DFT results

ThTeF2 (space group P21/m) by r²SCAN+D4 -> net magnetic moment 0.00 μB per formula unit